| formula | space group | system | functional | result |
|---|---|---|---|---|
| BaTl2 | P63/mmc, #194 | (10-12) surface | r2SCAN+rVV10 | E_vac − EF 2.9 eV |
| C6CoCs2LiN6 | Fm-3m, #225 | - | HSE06 | theoretical smallest direct gap 6.84 eV; theoretical SOC-corrected band gap 6.74 eV |
| BeN4Si2Zn | I-4, #82 | - | r2SCAN | electronic dielectric constant 4.61; lattice contribution to the permittivity ε_latt 4.34; refractive index 2.15; double refraction 0.002; sub-bandgap reflectance 0.133; electronic dipole polarizability 9.67 Å³ per formula unit |
| OsSSb | P21/c, #14 | at T = 600 K | r2SCAN | 3rd-order/2nd-order force ratio in percent for thermal displacements with classical statistics 16; % of heat-carrying phonon scattering from 4ph processes 6; percentage of lattice thermal conductivity from wave-like tunnelling 1 |